DFT results

formula & space group & functional & remark & maximum spin polarization of the current over all directions [%] & maximum altermagnetic spin splitting [eV] & average altermagnetic spin splitting [eV] \\
\hline
NiTiTeO6 & P42nm & r2SCAN+U & not an altermagnet & 0.00 & 0.00 & 0.000 \\